Formula	Space group	Theory	Remark	Energy of mixing from SrPbCl4 and SrPbBr4 in the P4/mmm structure [meV/atom]
SrPbBr2Cl2	P-4m2, no. 115	MS1	doubtful: the cell and its end members may not have kept one structure	5.590